At the r2SCAN level, monoclinic Cu3Pt2Zn8 in C2/m, no. 12 shows a distance to the convex hull of 109 meV/atom, an atomization energy per atom of 2.88 eV per atom, a DOS at EF of 0.29 per eV per atom, an unrenormalized Sommerfeld coefficient γ0 of 9.0 mJ/(mol K²), a volumetric mass density of 9.56 g/cm3 and a formation energy E_f calculated with spin–orbit coupling (SOC) of -0.192 eV per atom.
At the PBEsol+DMFT level, cubic CuPdPtV in F-43m, no. 216 shows a linear specific heat coefficient γ of 18.348 mJ/(mol K²).